When L12 MnNi$_{3}$ is calculated with MACE-MPA-0 (machine-learned potential), the unit-cell volume is 45.77 Å³ and the number of atoms in the cell is 4.
We ran r2SCAN+rVV10 on tetragonal InSe3Tb4 [I4/mmm] and found that its volume of the unit cell is 403.7 Å³ and its number of formula units Z is 2.
We ran DFT-r2SCAN on TaHf$_{3}$N$_{2}$ [Cmcm] and found that its volume of the unit cell (24 atoms) is 355.7 Å³.
We ran MACE-MPA-0 (machine-learned potential) on CoPdNi2Si8 [Cm] and found that its cell volume is 335.8 Å³ and its number of atoms in the cell is 24.
When TiZrS$_{2}$Se$_{2}$ [P3m1] is calculated with DFT (LDA), the cell volume V is 251.2 Å³ and the number of formula units Z is 2.
We ran r2SCAN+U on NiBi$_{2}$O$_{6}$ [P312] and found that its volume of the unit cell (Z = 1) is 116.5 Å³.
When InSrK$_{2}$Cl$_{5}$ [Cmc2$_{1}$] is calculated with r2SCAN+rVV10, the volume of the conventional unit cell (36 atoms) is 1211 Å³.
We ran DFT-PBE on Ir$_{3}$RuO$_{8}$ [Cmmm] and found that its conventional cell volume is 261.1 Å³ and its number of formula units Z is 2.
We ran r2SCAN+D3(BJ) on BiSe$_{2}$Cl$_{4}$ [P-1] and found that its unit cell volume (Z = 2) is 418.7 Å³.
When Al$_{3}$ZrLa$_{2}$ [P6$_{3}$/mmc] is calculated with DFT-r2SCAN, the volume of the conventional unit cell (12 atoms) is 292.8 Å³.
When KHgCl3 [Pm-3m] is calculated with PET-MAD-S 1.6 (machine-learned potential), the unit cell volume is 146.1 Å³, the number of formula units Z is 1 and the volume per atom is 29.22 Å³.
We ran MACE-MPA-0 (machine-learned potential) on Al$_{4}$Pt$_{2}$Mo [R-3m] and found that its cell volume (hexagonal axes, 21 atoms) is 326.8 Å³.
We ran DFT-r2SCAN on LaCeCu2Ge2 [P-3m1] and found that its unit cell volume is 129.6 Å³ and its number of formula units Z is 1.
We ran DFT-PBEsol on Sc$_{4}$Y$_{5}$Mg [P4/mmm] and found that its unit cell volume is 271.0 Å³ and its number of formula units Z is 1.
When AlSrBaGe [Amm2] is calculated with DFT (LDA), the unit cell volume (Z = 2) is 248.5 Å³.
We ran r2SCAN+U on FeCrVO7 [P1] and found that its volume of the conventional unit cell (Z = 1) is 134.9 Å³ and its volume per atom is 13.49 Å³.
When ScCuMg$_{2}$S$_{4}$ [I-42m] is calculated with DFT-r2SCAN, the unit cell volume (16 atoms) is 348.7 Å³.
When tantalum diboride (TaB$_{2}$) [P6$_{3}$/mmc] is calculated with SevenNet-0 (machine-learned potential), the conventional cell volume (12 atoms) is 118.4 Å³.
We ran PBEsol+D3(BJ) on wurtzite zinc(II) selenide [P6$_{3}$mc] and found that its unit-cell volume is 86.68 Å³ and its number of atoms in the cell is 4.
We ran DFT-r2SCAN on AuPd$_{3}$La$_{2}$Sb$_{4}$ [P-4m2] and found that its volume of the unit cell is 234.2 Å³, its number of atoms in the cell is 10 and its volume per atom is 23.42 Å³.
We ran DFT-r2SCAN on beta-germanium(IV) nitride [P6$_{3}$/m] and found that its volume of the unit cell (Z = 2) is 172.6 Å³ and its volume per atom is 12.33 Å³.
When CrCo$_{2}$S$_{4}$ [P-42m] is calculated with r2SCAN+rVV10 (remark: doubtful), the cell volume is 135.8 Å³ and the number of atoms in the cell is 7.
When GdCoC2 [Amm2] is calculated with DFT-r2SCAN, the cell volume is 97.92 Å³ and the number of atoms in the cell is 8.
We ran MACE-MPA-0 (machine-learned potential) on SnCuNi$_{2}$ [Pmmm] and found that its conventional cell volume is 213.5 Å³, its number of formula units Z is 4 and its volume per atom is 13.34 Å³.
When Ga$_{2}$CuRbBr$_{8}$ [P-3] is calculated with r2SCAN+rVV10, the cell volume is 351.0 Å³ and the number of atoms in the cell is 12.
When CsCl-type AgSc is calculated with optB86b-vdW, the volume of the conventional unit cell is 39.35 Å³ and the number of formula units Z is 1.
When ZrMnPt2 [I4/mmm] is calculated with DFT-r2SCAN, the conventional cell volume (Z = 2) is 131.6 Å³.
When TaTl$_{3}$S$_{4}$ [I-43m] is calculated with DFT-r2SCAN, the volume of the unit cell is 465.0 Å³ and the number of formula units Z is 2.
When VTi [Imma] is calculated with DFT-r2SCAN, the unit cell volume is 121.8 Å³ and the number of formula units Z is 4.
When cubic scandium(III) oxide [Ia-3] is calculated with DFT-r2SCAN, the unit-cell volume (Z = 16) is 951.2 Å³ and the volume per atom is 11.89 Å³.
When Cr$_{2}$Co$_{3}$FeO$_{8}$ [Cm] is calculated with PBE+U, the unit cell volume is 303.5 Å³ and the number of formula units Z is 2.
When ordered SrSe$_{0.5}$S$_{0.5}$ [P4/mmm] is calculated with r2SCAN+D3(BJ), the cell volume V is 115.1 Å³, the number of atoms in the cell is 4 and the volume per atom is 28.78 Å³.